Simulation summary

At the DFT-PBEsol level, the (010) surface of Au6Ag5Ge [C2/m] (4.3 Å film) shows a surface energy of 1.20 J/m².

At the DFT-r2SCAN level, half-Heusler TbNiSb [F-43m] shows a strongest Raman line of 172 cm-1, a strongest Raman line percent of area of 58, a strongest Raman line efficiency of 6600 ×10⁻⁹ per cm per sr, a total Raman efficiency of 11000 ×10⁻⁹ per cm per sr and a mean electronic permittivity of 16.94.

According to r2SCAN+rVV10, InPt₄Sc₅ [P4/mmm] (remark: doubtful) has a density of states within about 0.2 eV of the Fermi level of 0.513 states/eV per atom.

According to r2SCAN with HSE06 band edges, an O substitutional on As (O_As) in Ga₃AgAs₂Se₂ [P4̄m2] has a unpaired electrons (charge +1) of 0.00 and a unpaired electrons (charge 0) of 1.

At the HSE06, on the structure from r2SCAN+U level, Na4CoO3 [Cc] shows an electronic permittivity of 2.90.

According to DFT-r2SCAN, a disordered solid solution of MoNiB [I4/mcm] has a mixing energy of 130.7 meV/atom, an interaction parameter of 0.784 eV per shared site, a density of 8.70 g/cm³ and a volume above Vegard's law of 2.9 %.

At the r2SCAN+rVV10 level, a B₆As(101̄1) [R3̄m]/GdTaO₄(010) [P2/c] stack shows a work of separation of 1.89 J/m², a shortest distance across of 1.45 Å and an interface dipole of 1.52 eV.

According to r2SCAN, against HSE06's band edges, B on Si's site in CaSiN2 [Pbca] has a defect's donor level, below the conduction-band bottom of 3.59 eV, a defect's deepest level, from the nearer band edge of 1.16 eV, a defect's acceptor level, above the valence-band top of 1.16 eV, a defect's classical barrier to capture of 1.83 eV and a peak energy of the acceptor's emission of 2.67 eV.